{"compound": "Cu5ZnGe", "space_group": "C2/c, monoclinic", "method": "DFT-r2SCAN", "occupation n_4p per Ge atom": 3.4, "occupied Ge 4p band centre relative to E_F [eV]": -4.14}
{"compound": "BaSrAuGe2Si", "space_group": "Fmmm, orthorhombic", "method": "DFT-r2SCAN", "elastic constant C11 [GPa]": 140, "elastic constant C12 [GPa]": 23.6, "elastic constant C13 [GPa]": 38.3, "elastic constant C22 [GPa]": 90.1, "elastic constant C23 [GPa]": 23.0, "elastic constant C33 [GPa]": 145}
{"compound": "eitelite Na2Mg(CO3)2", "method": "PBE+D3", "isotropic shear modulus [GPa]": 38.2, "Young's modulus (isotropic average) [GPa]": 97.2, "aggregate Poisson's ratio": 0.272, "elastic tensor component C11 [GPa]": 176, "elastic tensor component C12 [GPa]": 46.8, "elastic tensor component C13 [GPa]": 30.9}
{"compound": "Co3Ga", "space_group": "Cmcm", "system": "spins ferromagnetic", "method": "DFT (LDA)", "N(E) within ~0.2 eV of E_F [states/eV per atom]": 1.040, "electron spin polarization in an energy window around E_F [%]": -35.37, "maximum spin magnetic moment on a single atom [Bohr magnetons]": 1.408}